Formula	Space group	Case	Theory	Remark	Result
Cu2ZnGeTe3S	Cm, #8	ε_[010] = +2.4%, uniaxial	DFT (r2SCAN)	-	lowest optical phonon at the zone centre (negative if imaginary) 59.98 cm⁻¹
LuCoC2	Amm2, #38	shear strain of +1.5% between the [001] and [010] directions	HSE12	-	lowest optical phonon at the zone centre (negative if imaginary) 158.8 cm⁻¹
InGa4Sb5	R3m	+2.4% biaxial strain in the (0001) plane	DFT (r2SCAN)	-	lowest optical phonon at the zone centre (negative if imaginary) 30.82 cm⁻¹
MnNb2Rh3	P4/mmm, #123	-	DFT (r2SCAN)	not the ground state	lowest optical phonon at the zone centre (negative if imaginary) 88.28 cm⁻¹
InAu2Bi	Pm, #6	at p = 8 GPa	DFT (PBEsol)	-	lowest optical phonon at the zone centre (negative if imaginary) 32.93 cm⁻¹
lithium orthovanadate (Li3VO4)	I-42m, #121	-	PET-OMat-S (machine-learned potential)	-	lowest optical phonon at the zone centre (negative if imaginary) 242.7 cm⁻¹
CaAgI5Br	P1, #1	lattice fixed to that of SrAgI5Br	DFT (PBEsol)	-	lowest optical phonon at the zone centre (negative if imaginary) 17.15 cm⁻¹
PbZnTe2	P4/mmm, #123	-	PET-OMat-S (machine-learned potential)	-	lowest optical phonon at the zone centre (negative if imaginary) -67.32 cm⁻¹
C6F4BrNO	P21, #4	-	rVV10	-	lowest optical phonon at the zone centre (negative if imaginary) 27.53 cm⁻¹
CoNiAgCu	Pmm2, #25	-	hybrid DFT (HSE06)	-	lowest optical phonon at the zone centre (negative if imaginary) 25.49 cm⁻¹
MnCo	Pmma	-	DFT (r2SCAN)	-	lowest optical phonon at the zone centre (negative if imaginary) 157.0 cm⁻¹
CaPbScIn	F-43m, #216	-	DFT (r2SCAN)	-	lowest optical phonon at the zone centre (negative if imaginary) 96.15 cm⁻¹
LaFeGa5	P4/mmm, #123	-	hybrid DFT (HSE06)	not the ground state; doubtful	lowest optical phonon at the zone centre (negative if imaginary) 52.10 cm⁻¹
Na2InYI6	R3	-	PET-OMAD-S (machine-learned potential)	-	lowest optical phonon at the zone centre (negative if imaginary) 29.07 cm⁻¹
ZrWMo	I4mm, #107	-	DFT (PBEsol)	-	lowest optical phonon at the zone centre (negative if imaginary) 168.5 cm⁻¹; resistivity from phonons at 300 K (in the basal plane) 7.523 μΩ cm; resistivity from phonons at 300 K (along c) 15.65 μΩ cm; electron-phonon coupling constant λ 0.312; electrons' mean free path at 300 K 10.64 nm
BaPb2F6	Immm, #71	at p = 5 GPa	DFT (r2SCAN)	-	lowest optical phonon at the zone centre (negative if imaginary) 59.91 cm⁻¹; mean electronic relative permittivity 2.914; long-wavelength refractive index (mean over directions) 1.707
Au4AgIn	C2/m, #12	ε_[001] = -0.8%, uniaxial	PET-OMAD-S (machine-learned potential)	-	lowest optical phonon at the zone centre (negative if imaginary) 55.98 cm⁻¹
spinel ZnV2O4	-	-	DFT (PBEsol)	not the ground state	lowest optical phonon at the zone centre (negative if imaginary) -28.16 cm⁻¹
GdTeSe2O	P4/nmm	-	DFT (r2SCAN)	-	lowest optical phonon at the zone centre (negative if imaginary) 37.16 cm⁻¹
TaRuNi4	F-43m	-	HISS	doubtful: the run may have ended in a false, metastable or unconverged electronic or spin state	lowest optical phonon at the zone centre (negative if imaginary) -194.4 cm⁻¹
Pd6GeSi2	P-6, #174	-	DFT (PBEsol)	-	lowest optical phonon at the zone centre (negative if imaginary) 59.20 cm⁻¹; resistivity from phonons at 300 K (in the basal plane) 21.13 μΩ cm; resistivity from phonons at 300 K (along c) 18.42 μΩ cm; electron-phonon coupling constant λ 0.290; electrons' mean free path at 300 K 10.31 nm
Sr2ScNbO6	C2/m, #12	-	DFT (PBEsol)	-	lowest optical phonon at the zone centre (negative if imaginary) 62.49 cm⁻¹; mean electronic relative permittivity 4.977; long-wavelength refractive index (mean over directions) 2.231
YFe2GeSi	I4mm, #107	-	HISS	doubtful: it relaxed to a cell whose proportions differ from the given one's by over 8%	lowest optical phonon at the zone centre (negative if imaginary) -148.6 cm⁻¹
Ra2AsI	R-3m, #166	ε_[11-20] = -2%, uniaxial	DFT (PBEsol)	-	lowest optical phonon at the zone centre (negative if imaginary) 49.85 cm⁻¹
Nb2VRh	Ama2, #40	-	SevenNet-0 (machine-learned potential)	-	lowest optical phonon at the zone centre (negative if imaginary) 88.75 cm⁻¹
YAgSe2	P2/m, #10	-	DFT (r2SCAN)	-	lowest optical phonon at the zone centre (negative if imaginary) 48.13 cm⁻¹; mean electronic relative permittivity 6.971; long-wavelength refractive index (mean over directions) 2.640
Tl2AlH5	P4/mmm, #123	-	DFT (PBEsol)	-	lowest optical phonon at the zone centre (negative if imaginary) -117.0 cm⁻¹
hydrogen (H)	P63/mmc, #194	-	PET-MAD-S 1.6+D3(BJ) (machine-learned potential)	doubtful: it relaxed to a cell whose proportions differ from the given one's by over 8%	lowest optical phonon at the zone centre (negative if imaginary) -295.9 cm⁻¹
Ba2HfS4	I4/mmm, #139	-2.25% biaxial (001) strain at constant perpendicular cell length	DFT (PBEsol)	-	lowest optical phonon at the zone centre (negative if imaginary) -35.16 cm⁻¹
Al3BP4	R3m, #160	-	DFT (PBEsol)	-	lowest optical phonon at the zone centre (negative if imaginary) 78.77 cm⁻¹
TaNbV2C3	R3m, #160	-	PET-MAD-S 1.6 (machine-learned potential)	-	lowest optical phonon at the zone centre (negative if imaginary) 93.77 cm⁻¹
PtSBr2	P21/m, #11	(100) biaxial strain, ε = -1%	DFT (LDA)	-	lowest optical phonon at the zone centre (negative if imaginary) 47.73 cm⁻¹